First-principles data

[PBE] CsPbBr2Cl (space group #123): cell volume = 207.6 Å³, number of formula units Z = 1
[r2SCAN+rVV10] CaHgMo2O8 (space group #13): conventional cell volume = 306.7 Å³, number of atoms in the cell = 24, volume per atom = 12.78 Å³
[PET-OMat-S (machine-learned potential)] Ga2AlBN4 (space group #160): unit cell volume (hexagonal axes) = 240.5 Å³, number of atoms in the cell = 24, volume per atom = 10.02 Å³
[PBE] AuAg8In2Sb (space group #38): volume of the unit cell = 468.4 Å³, number of formula units Z = 2
[r²SCAN] ScMn2B4 (space group #71): cell volume (14 atoms) = 128.5 Å³, volume per atom = 9.180 Å³
[r2SCAN+rVV10] Li4CoMn2N3 (space group #5): cell volume V (20 atoms) = 240.2 Å³
[r2SCAN+rVV10] MnCoNiSe3 (space group #11) (remark: doubtful): cell volume V (12 atoms) = 223.4 Å³
[WC] Y4O3 (space group #139): unit cell volume (Z = 2) = 223.7 Å³
[r²SCAN] Hf2ZnSb3 (space group #115): conventional cell volume = 132.6 Å³, number of formula units Z = 1
[r2SCAN+U+rVV10] Cu3Mo2O9 (space group #2): conventional cell volume (28 atoms) = 360.1 Å³
[PBEsol] Sc2HfNiCu2Al3 (space group #44): conventional cell volume (Z = 4) = 570.3 Å³, volume per atom = 15.84 Å³
[r2SCAN+rVV10] TlSnS (space group #164): unit-cell volume (Z = 2) = 200.5 Å³
[r²SCAN] Ag2CoSiTe4 (space group #121): unit cell volume = 467.8 Å³, number of atoms in the cell = 16
[r²SCAN] Zr2SiN (space group #194): unit-cell volume = 123.8 Å³, number of atoms in the cell = 8, volume per atom = 15.47 Å³
[r²SCAN] Mg2ScCr3S8 (space group #166): unit cell volume (hexagonal axes) = 819.8 Å³, number of formula units Z = 3, volume per atom = 19.52 Å³
[r²SCAN] Sr2Pb2MnFeTaWO12 (space group #9): conventional cell volume = 1046 Å³, number of atoms in the cell = 80
[SevenNet-l3i5 (machine-learned potential)] Na2SnZrS4 (space group #10): conventional cell volume (Z = 1) = 182.6 Å³
[PET-OMat-S (machine-learned potential)] RuNiSi2 (space group P4/mmm): volume of the unit cell (4 atoms) = 48.05 Å³
[AM05] CdHgSbCl (space group #156): volume of the conventional unit cell = 136.6 Å³, number of formula units Z = 1
[SevenNet-l3i5+D3(BJ) (machine-learned potential)] CuAgN2C2O2 (space group P-1): conventional cell volume (8 atoms) = 115.9 Å³
[PBE+D3(BJ)] hexagonal CdS: volume of the conventional unit cell = 100.7 Å³, number of atoms in the cell = 4
[PET-OMAD-S (machine-learned potential)] Ta2CuPtPd12 (space group #139): volume of the unit cell = 466.8 Å³, number of atoms in the cell = 32
[r2SCAN+rVV10] NbNi2Al3 (space group #123): volume of the unit cell (6 atoms) = 79.56 Å³
[GFN1-xTB (tight binding)] w-BAs: volume of the unit cell (4 atoms) = 52.26 Å³, volume per atom = 13.07 Å³